First-principles data

## MgInAlO4 (space group P4122)
r2SCAN meta-GGA results
O 2p orbital occupancy per atom: 5.2
band center ε_2p − E_VBM of occupied O states: -2.06 eV

## La3Rh2 (space group P-3m1, no. 164)
r2SCAN meta-GGA results
average Bader volume of La: 28.2 Å3
average Bader volume of Rh: 30.8 Å3

## Ag2Eu3 (space group P4/mbm, no. 127)
r2SCAN meta-GGA results
reflectance at 450 nm: 53 %
reflectance at 550 nm: 57 %
reflectance at 633 nm: 58 %
reflectance at 650 nm: 59 %

## AgTe3 (211) (space group Im-3m, no. 229), half a plane of Te termination above AgTe
r2SCAN+rVV10 results
work function: 4.81 eV

## Ba2FeN2Ni2 (space group Cmce, no. 64)
r2SCAN meta-GGA results
electric field gradient (EFG) Vzz at nickel nuclei: -5.13 ×10²¹ V/m²
asymmetry parameter of the electric field gradient at Ni: 0.22
magnitude of e²qQ/h at the Ni site: 20.1 MHz
highest ν_NQR(Ni): 10.1 MHz
electric field gradient (EFG) Vzz at nitrogen nuclei: 1.82 ×10²¹ V/m²
asymmetry parameter of the electric field gradient at N: 0.17

## MgMn2HgTe4 (space group Pm)
HISS results
remark: not the ground state
magnetic moment: 1.25 Bohr magnetons per atom

## Pt2RuSi3Ti3 (space group P3m1, no. 156)
rMS-RPBEl results
remark: doubtful: it includes the strain energy of another functional's geometry
E_f: -0.49 eV per atom

## AgAuSn2Te4 (space group P2/m, no. 10)
r2SCAN+rVV10 results
CIELAB lightness: 79
a*: -1
yellowness (b*): -9
metric chroma C*ab: 9

## Bi2SSe2 (space group R-3m, no. 166)
r2SCAN meta-GGA results
electron effective mass for density of states calculations: 0.17 m0
DOS effective mass md* for holes: 0.20 m0
average hole effective mass (r2SCAN): 0.22 m0
smallest vertical gap to the next band up among states near the conduction band edge: 1.04 eV
electron effective mass in the lightest direction: 0.14 m0
largest principal value of the conduction-band effective mass tensor: 0.31 m0

## ordered HgSn0.5Si0.5P2 (space group Aem2, no. 39)
HSE06 hybrid DFT results
remark: doubtful: it includes the strain energy of another functional's geometry
energy relative to the ordered I-4 structure: 27.75 meV per atom

## CoCrGa2 (space group Fm-3m, no. 225)
r2SCAN meta-GGA results
average volume per atom: 13.0 A^3/atom

## CaGeO5Zr (space group P-1, no. 2), free holes
r2SCAN with spin–orbit coupling results
maximum PF/τ at room temperature: 30 ×10¹⁰ W/(m K² s)
maximum PF/τ at 600 K: 34 ×10¹⁰ W/(m K² s)
maximum PF/τ at 900 K: 33 ×10¹⁰ W/(m K² s)

## NaMoO3F (space group P21/m)
r2SCAN meta-GGA results
me*: 3.30 m0

## Sc2CoPd (space group P4/mmm)
r2SCAN meta-GGA results
average volume per atom: 16.7 A^3/atom

## B6Co20Mn3 (space group Fm-3m, no. 225)
r2SCAN+DMFT at 600 K with a fixed double counting, paramagnetic results
Eg (DMFT, paramagnetic): 0.0 eV
largest equal-time local moment along one axis in DMFT: 3.51 μ_B
maximum single-axis long-lived local moment of the paramagnetic phase from DMFT: 3.25 μ_B

## MoSSe3Ti (space group P3m1, no. 156), (0001) plane strained biaxially by +1.6%, remaining dimensions unchanged
vdW-DF3-opt2 results
density of states within about 0.2 eV of the Fermi energy: 0.382 states/eV per atom
strain-induced change in total energy: 6.183 meV per atom
average in-plane stress (tensile positive): 3.024 GPa